Computed values

Calculations on rhombohedral LaMgGeBr in R-3m, rhombohedral with r2SCAN+rVV10 yield a cell volume (hexagonal axes) of 689.8 Å³, a number of formula units Z of 6 and a volume per atom of 28.74 Å³.

With PET-OMAD-S (machine-learned potential), we obtain for tetragonal tin(IV) oxide in P4<sub>2</sub>/nmc, tetragonal a cell volume of 68.59 Å³ and a number of atoms in the cell of 6.

Calculations on rhombohedral Ca<sub>3</sub>Cu<sub>2</sub>Ga<sub>7</sub> in R-3m, rhombohedral with r2SCAN yield a cell volume (hexagonal axes, Z = 3) of 663.5 Å³ and a volume per atom of 18.43 Å³.

Calculations on NaSr4GdAg6(AsO4)6 in P-1 with r2SCAN yield a cell volume (Z = 1) of 619.9 Å³.

Calculations on trigonal Ca<sub>3</sub>NH in P3m1, trigonal with r2SCAN+rVV10 yield a cell volume (5 atoms) of 102.2 Å³ and a volume per atom of 20.45 Å³.

Calculations on cubic Ru<sub>3</sub>Pt in Pm-3m, cubic with PBEsol yield a cell volume of 54.83 Å³ and a number of atoms in the cell of 4.

Calculations on cubic IrSb<sub>2</sub> in Fm-3m, cubic with r2SCAN yield a cell volume of 268.6 Å³, a number of formula units Z of 4 and a volume per atom of 22.38 Å³.

Calculations on SrZnOSe in P212121 with r2SCAN yield a cell volume of 325.0 Å³ and a number of atoms in the cell of 16.